{"formula": "(Ge0.37Ti0.36Si0.27)O2 glass", "xc": "r²SCAN+rVV10", "remark": "a learned potential made the glass", "density (d) [g/cc]": 3.383, "modulus of elasticity [GPa]": 66.325, "mean cation coordination number": 4.345, "mean bond distance [Å]": 1.760, "per-atom formation energy [eV/atom]": -2.590}
{"formula": "La2Rh", "sg": "Pnnm", "xc": "DFT (r2SCAN)", "theoretical density [g/cc]": 6.38, "formation energy with respect to competing phases [meV/atom]": 31, "cohesive energy [eV/atom]": 5.02, "Fermi-level density of states [per eV per atom]": 0.89}
{"formula": "Ga2AlP3", "sg": "P3m1", "xc": "G0W0 with the Wannier-Mott model (from r²SCAN)", "remark": "with the binding by the Wannier-Mott model", "lowest G₀W₀-BSE excitation energy at Q = 0 [eV]": 2.99}
{"formula": "β-BeCl2", "xc": "DFT (r2SCAN)", "Bader volume averaged over Be sites [Å3]": 1.8, "Bader volume averaged over Cl sites [Å3]": 32.0}
{"formula": "GeHfO4", "sg": "#141", "xc": "DFT (r2SCAN)", "Fröhlich coupling constant α for electrons": 1.75, "conduction-band polaron binding energy [meV]": 126, "electron-polaron mass m_pol [m₀]": 0.67, "hole–LO-phonon Fröhlich coupling αh": 4.46, "binding energy E_pol of a hole polaron [meV]": 334, "⟨ħω_LO⟩ [meV]": 70}
{"formula": "ordered YCo2Al0.5Ga1.5", "sg": "#38", "case": "keeping the Y2Rh4AlGa3 lattice", "xc": "DFT-PBEsol", "min. optical phonon freq. at Γ (imag. as negative) [1/cm]": 52.00}
{"formula": "CaCdCl5In", "sg": "#15", "xc": "r²SCAN+rVV10", "calculated minimum direct energy gap [eV]": 3.55}
{"formula": "Co2Ta2Zn", "sg": "#127", "xc": "DFT (r2SCAN)", "magnetic moment per atom [Bohr magnetons per atom]": 0.00}
{"formula": "HgIn4P4S", "sg": "#160", "case": "tin replacing indium, lattice site 3a (0 0 0.4), growth environment most favourable for its incorporation", "xc": "r²SCAN+rVV10 with HSE06 band edges", "energy of defect formation with the Fermi level at the gap centre [eV]": 0.13}
{"formula": "Bi3CuLa5", "sg": "#193", "xc": "DFT-PBEsol", "cell volume per atom [A^3/atom]": 30.0}
{"formula": "C3H4AgN3", "sg": "Pna21", "xc": "r²SCAN+rVV10 and r²SCAN", "Fröhlich coupling constant α for electrons": 2.23, "conduction-band polaron binding energy [meV]": 43, "electron-polaron mass m_pol [m₀]": 1.6, "⟨ħω_LO⟩ [meV]": 19}
{"formula": "CoH8Mg2Na", "sg": "#164", "xc": "DFT (r2SCAN)", "ΔHf [eV/atom]": -0.26}
{"formula": "pyrite-type FeTe2", "xc": "DFT-PBEsol", "B0 [GPa]": 115}
{"formula": "Pd2RhSc", "sg": "#123", "xc": "DFT (r2SCAN)", "Fermi-level density of states [per eV per atom]": 1.03}
{"formula": "Y3NiAlS7", "sg": "P63", "xc": "DFT (r2SCAN)", "one-dimensional rms displacement of Y atoms at 298 K [Å]": 0.090, "one-dimensional rms displacement of Ni atoms at 298 K [Å]": 0.091, "one-dimensional rms displacement of Al atoms at 298 K [Å]": 0.087, "one-dimensional rms displacement of S atoms at 298 K [Å]": 0.088}
{"formula": "Au6Mn5", "sg": "#71", "case": "at 4 GPa", "xc": "DFT-PBEsol", "cell parameter a [Å]": 4.290, "lattice parameter b [Å]": 6.355, "length of lattice vector c [Å]": 12.56, "theoretical density [g/cc]": 14.12, "average nearest-neighbour interatomic distance [Å]": 2.633, "minimum first-shell distance around Au [Å]": 2.577}